Calculated properties

cubic BTO by WC => unit cell volume 63.17 Å³, number of atoms in the cell 5
hexagonal molybdenum indium aluminum carbide (Mo4InAlC2) [P-6m2, hexagonal] by PET-OMat-S (machine-learned potential) => unit cell volume (8 atoms) 112.7 Å³, volume per atom 14.09 Å³
tetragonal potassium iridium phosphide (KIr2P2) [I4/mmm, tetragonal] by r2SCAN => unit cell volume 202.6 Å³, number of atoms in the cell 10
orthorhombic intermetallic Co6Fe3AlIn2 [Immm, orthorhombic] by r2SCAN => unit cell volume 300.6 Å³, number of formula units Z 2, volume per atom 12.52 Å³
tetragonal intermetallic TiTaNb [I4mm, tetragonal] by r2SCAN => unit cell volume (Z = 2) 106.3 Å³
tetragonal BaMn2SbAs [I4mm, tetragonal] by PBEsol (remark: not the ground state) => unit cell volume 213.6 Å³, number of atoms in the cell 10
trigonal Ga4TeSe2S [P3m1, trigonal] by PBE+D3(BJ) => unit cell volume 200.4 Å³, number of atoms in the cell 8
cubic intermetallic MgIn3 [Pm-3m, cubic] by r²SCAN+rVV10 => unit cell volume 95.52 Å³, number of atoms in the cell 4
cubic mercury zinc telluride (Hg3ZnTe4) [P-43m, cubic] by r²SCAN+rVV10 => unit cell volume 263.6 Å³, number of formula units Z 1
orthorhombic cesium gadolinium mercury selenide (CsGdHgSe3) [Cmcm, orthorhombic] by HSE06+D3 => unit cell volume 717.1 Å³, number of atoms in the cell 24
monoclinic cesium sodium zinc bromide (CsNaZn2Br6) [C2/c, monoclinic] by r²SCAN+rVV10 => unit cell volume 1459 Å³, number of formula units Z 4
orthorhombic platinum silicide by PET-OMat-S (machine-learned potential) => unit cell volume 122.5 Å³, number of formula units Z 4
hexagonal hafnium ditelluride [P6_3mc, hexagonal] by LDA => unit cell volume 168.6 Å³, number of formula units Z 2
W2SeTe3 [P-3m1] by PBE+D3(BJ) => unit cell volume 277.3 Å³, number of formula units Z 2
cubic intermetallic Sr3Ca4La [Im-3m, cubic] by PBEsol => unit cell volume 687.6 Å³, number of formula units Z 2, volume per atom 42.97 Å³
HgZn2O3 [Cmc21] by r²SCAN+rVV10 => unit cell volume 319.2 Å³, number of formula units Z 4